Calculated properties

formula, symmetry, method, remark, result
Tb₂MnGe₂, "C2/m, No. 12", PBE, -, volume of the conventional unit cell (20 atoms) 420.0 Å³; volume per atom 21.00 Å³
Nb2GaC, R3m, PBEsol, -, "volume of the unit cell (hexagonal axes, Z = 3) 169.8 Å³; volume per atom 14.15 Å³"
BiSb5As6, Cm, SevenNet-l3i5 (machine-learned potential), -, unit cell volume (24 atoms) 679.1 Å³; volume per atom 28.30 Å³
Na₄In₂PSb, "Amm2, No. 38", PET-OMat-S (machine-learned potential), -, unit-cell volume (16 atoms) 421.3 Å³
ZnSeF, C2, PBEsol, -, volume of the conventional unit cell 249.9 Å³; number of formula units Z 4; volume per atom 20.83 Å³
AgScTe₂, "P3m1, No. 156", r2SCAN+rVV10, -, volume of the conventional unit cell (Z = 1) 115.0 Å³; volume per atom 28.75 Å³
MoSeTe, "P3̄m1, No. 164", LDA, -, volume of the unit cell (Z = 2) 129.2 Å³
VInO₂, "R3̄m, No. 166", LDA, doubtful, "conventional cell volume (hexagonal axes, 12 atoms) 143.5 Å³; volume per atom 11.96 Å³"